ordered Ga0.5Al0.5P0.5Sb0.5 (space group P3m1, #156) / DFT-PBEsol / volume of the unit cell (4 atoms): 98.06 Å³ / volume per atom: 24.52 Å³